- TaVN (P4/nmm): r2SCAN conventional cell volume (Z = 2) 69.17 Å³
- FrCs3Br4 (#65): N12 unit cell volume (Z = 2) 800.5 Å³
- Fe2SeTe (P4mm): rev-vdW-DF2 unit-cell volume (4 atoms) 77.41 Å³, volume per atom 19.35 Å³
- EuCuAs (P63/mmc): r2SCAN cell volume 126.2 Å³, number of atoms in the cell 6
- CdTl4P4Se (R3m): PBEsol cell volume (hexagonal axes) 822.3 Å³, number of atoms in the cell 30
- Al3B3N4As2 (#156): rev-vdW-DF2 cell volume V 166.6 Å³, number of formula units Z 1
- Hf3Hg2B4 (#164): r2SCAN cell volume V (Z = 1) 123.0 Å³
- ordered Rb0.8Cs0.2H (#166): optB88-vdW cell volume (hexagonal axes) 775.1 Å³, number of atoms in the cell 30
- YRhCuAu (Pmmm): r2SCAN unit cell volume (Z = 1) 67.56 Å³, volume per atom 16.89 Å³
- alpha-lutetium disilicate: r2SCAN volume of the conventional unit cell 507.3 Å³, number of formula units Z 4
- CdScSe2 (#166): PBEsol conventional cell volume (hexagonal axes) 264.1 Å³, number of atoms in the cell 12
- Ti2CoAl4 (#8): HSE12s cell volume V 206.9 Å³, number of atoms in the cell 14
- SnTi2S6 (#164): PBE+D3(BJ) volume of the unit cell 177.5 Å³, number of formula units Z 1
- HfGeO4 (hafnium germanate) (#11): LDA unit cell volume 131.2 Å³, number of atoms in the cell 12
- BeNiAl3BO8 (#26): r2SCAN+U cell volume V (Z = 2) 233.8 Å³, volume per atom 8.350 Å³
- Rb5LiO2Se (#123): r2SCAN+rVV10 unit cell volume 274.5 Å³, number of formula units Z 1
- h-boron nitride: r2SCAN+rVV10 unit cell volume (Z = 2) 35.04 Å³
- NaS (disodium disulfide) (#2): AM05 unit cell volume (4 atoms) 101.1 Å³
- V2Ru2Ga (#63): PET-MAD-S 1.6 (machine-learned potential) cell volume (Z = 4) 268.8 Å³
- KAuHg3 (Cmcm): r2SCAN unit cell volume (Z = 4) 564.8 Å³
- Sc2Rh5AlB2 (#127): r2SCAN cell volume V (Z = 2) 261.6 Å³, volume per atom 13.08 Å³
- AcHfIrO6 (#149): r2SCAN cell volume V (9 atoms) 133.5 Å³, volume per atom 14.83 Å³
- ordered Cd0.25Hg0.75S0.25Te0.75 (#38): PET-OMat-S (machine-learned potential) conventional cell volume 546.2 Å³, number of atoms in the cell 16
- Zr3Al2Si (Pnma): r2SCAN unit cell volume (24 atoms) 461.5 Å³